DFT results

| Crystal | Space group | Case | Theory | Density of states N(E) averaged over approximately E$_{F}$ ± 0.2 eV [states/eV per atom] |
|---|---|---|---|---|
| S$_{2}$Se$_{2}$Te$_{2}$Zr$_{3}$ | P3m1 | cell parameters taken from Mo$_{3}$S$_{2}$Se$_{2}$Te$_{2}$ | TASK | 0.506 |